First-principles data

compound, symmetry, case, functional, result, measured
nickel selenate, Cmcm, -, r2SCAN meta-GGA, density ρ 4.82 g/cm3; decomposition energy (negative if stable) -47 meV/atom; cohesive energy (E_coh) 3.97 eV per atom, "density = 4.808 g/cm³ (NiSO4 type, 298 K, X-ray density, X-ray powder diffraction)"
ThPtSi, P63/mmc, -, r2SCAN meta-GGA, mean atomic volume 21 Å³/atom, -
In2Sb2Se3Te3, Cm, "2D sheet, 2 layers thick", PBE+D3(BJ), cleavage energy Ecl 0.4 J m⁻², -
lead fluoroberyllate, I41/a, temperature: 300, r2SCAN meta-GGA, "r2SCAN-BTE phonon thermal conductivity at room temperature, maximised over all directions 1.47 W/m·K; lattice thermal conductivity along the least conductive direction at room temperature (BTE, r2SCAN) 1.09 W/m·K; ratio of largest to smallest principal lattice thermal conductivity at room temperature from the phonon Boltzmann equation at the r²SCAN level 1.35; direction-averaged phonon thermal conductivity of the isotopically pure crystal at room temperature from the Boltzmann transport equation with r2SCAN 1.35 W/m·K; average relative linewidth ⟨Γ/ω⟩ at room temperature from the r2SCAN phonon Boltzmann equation 6.4 %; wave-like tunneling fraction of the lattice thermal conductivity at room temperature from the Boltzmann transport equation with r2SCAN 29 %", -